r2SCAN predicts that Au$_5$Zn (P-62m, #189) has a cell volume V (Z = 1) of 102.2 Å³.

PBEsol predicts that InTaO$_4$ (Pnc2, #30) has a volume of the conventional unit cell of 144.9 Å³, a number of atoms in the cell of 12 and a volume per atom of 12.07 Å³.

r2SCAN gives Ti$_2$IrPt (Cmmm, #65) a volume of the unit cell (8 atoms) of 121.0 Å³ and a volume per atom of 15.12 Å³.

HSE06 gives HfAl$_3$C$_2$N$_2$ (C2/m, #12) a unit cell volume (Z = 2) of 163.2 Å³ and a volume per atom of 10.20 Å³.

r2SCAN gives HfMoC2 (R-3m) a unit cell volume (hexagonal axes) of 135.2 Å³ and a number of atoms in the cell of 12.

PBE gives Zr$_4$Se$_3$S (Pm-3m, #221) a cell volume of 159.7 Å³ and a number of formula units Z of 1.

vdW-DF3-opt2 predicts that cubic elpasolite Cs$_2$KMnF$_6$ has a volume of the conventional unit cell (Z = 4) of 730.0 Å³.

PET-OMat-S (machine-learned potential) gives Ag5Ni3 (Amm2) a volume of the unit cell (16 atoms) of 241.2 Å³ and a volume per atom of 15.08 Å³.

LDA gives Sc$_3$Ir$_2$Ag$_3$ (P-62m, #189) a volume of the unit cell of 137.8 Å³, a number of formula units Z of 1 and a volume per atom of 17.23 Å³.

PBEsol gives TaBiS$_5$ (Pm, #6) (remark: doubtful: it relaxed to a cell whose proportions differ from the given one's by over 8%) a unit cell volume (Z = 1) of 183.8 Å³ and a volume per atom of 26.25 Å³.

r2SCAN predicts that CoCuBeSi (F-43m, #216) has a cell volume (Z = 4) of 161.9 Å³ and a volume per atom of 10.12 Å³.

PBE predicts that α-NbPd$_3$ has a unit cell volume (8 atoms) of 124.6 Å³ and a volume per atom of 15.58 Å³.

r2SCAN predicts that Ga4AsSb3 (Pmm2) has a unit-cell volume (8 atoms) of 217.8 Å³.

PBEsol predicts that Al$_5$N$_2$PAs$_2$ (Cm, #8) has a unit cell volume of 326.2 Å³ and a number of formula units Z of 2.

r2SCAN+D3(BJ)-ATM predicts that W2MoSi6 (C222) has a cell volume V of 237.7 Å³ and a number of atoms in the cell of 18.

PBE gives BaRhSn (P4/nmm, #129) a conventional cell volume of 177.1 Å³ and a number of atoms in the cell of 6.

r2SCAN gives Ti$_3$MoC$_4$ (Pm-3m, #221) a unit cell volume (8 atoms) of 80.88 Å³.

PET-OMAD-S (machine-learned potential) predicts that Sr$_6$GaN$_5$ (P6$_3$/mcm, #193) has a unit cell volume of 488.7 Å³ and a number of formula units Z of 2.

r2SCAN+rVV10 gives BiO(NO3) (Pcca) a cell volume V of 293.0 Å³ and a number of formula units Z of 4.

r2SCAN+rVV10 gives RbYSnS$_3$ (Pnma, #62) a unit-cell volume of 712.1 Å³, a number of formula units Z of 4 and a volume per atom of 29.67 Å³.

HSE06 predicts that Li$_2$Ba$_2$AsBi (Pmma, #51) has a unit cell volume of 363.1 Å³ and a number of atoms in the cell of 12.

r2SCAN predicts that Ba$_2$NiIrZn$_6$ (R-3m, #166) has a volume of the unit cell (hexagonal axes, 30 atoms) of 644.7 Å³.

r2SCAN gives NaAuSn (Pnma, #62) a cell volume V of 280.0 Å³ and a number of formula units Z of 4.

r2SCAN predicts that ZnIn$_2$GeO$_6$ (R3, #146) has a cell volume V (hexagonal axes) of 335.7 Å³ and a number of atoms in the cell of 30.

SevenNet-l3i5 (machine-learned potential) predicts that ordered Cs$_{0.5}$Na$_{2.5}$Bi (P3m1, #156) (remark: doubtful: it relaxed to a cell whose proportions differ from the given one's by over 8%) has a cell volume V (8 atoms) of 331.9 Å³ and a volume per atom of 41.49 Å³.

HSEsol gives NaZnSb (P6$_3$/mmc, #194) a volume of the unit cell (6 atoms) of 152.7 Å³.

AM05 predicts that GaAlPSb (Pmc2$_1$, #26) has a cell volume V of 194.9 Å³, a number of formula units Z of 2 and a volume per atom of 24.37 Å³.

PBEsol predicts that Li$_2$GaAlO$_4$ (C2/m, #12) has a unit cell volume of 137.1 Å³, a number of formula units Z of 2 and a volume per atom of 8.569 Å³.

HSE06 gives SrCaCdO$_3$ (C2/m, #12) a volume of the conventional unit cell of 349.2 Å³ and a number of atoms in the cell of 24.

r2SCAN predicts that LiCo(PO$_4$)(OH) (P-1, #2) has a volume of the unit cell (18 atoms) of 158.6 Å³.

r2SCAN+rVV10 gives AuCl$_5$ (Cmcm, #63) a volume of the conventional unit cell of 647.3 Å³ and a number of formula units Z of 4.

r2SCAN gives V$_3$CP (Cmcm, #63) a volume of the conventional unit cell of 223.6 Å³, a number of formula units Z of 4 and a volume per atom of 11.18 Å³.